Simulation summary

formula  space group  theory  E_above_hull [meV/atom]  cohesive energy [eV atom⁻¹]  D_calc [g cm⁻³]
As1 Be1 K1  Pnma  r2SCAN  0.0  3.07  2.79